Calculated properties

Formula  Space group  Case  Theory  Remark  Result
hexagonal InFeO3  P63/mmc  at 12 GPa  WC  not the ground state  mean density of states in a window of roughly ±0.2 eV centred on EF 0.687 states/eV per atom; spin polarization near EF -74.31 %; maximum local spin moment 2.358 μ_B
Rb3TeO3F3  R3  -  r2SCAN  -  formation enthalpy -2.13 eV atom⁻¹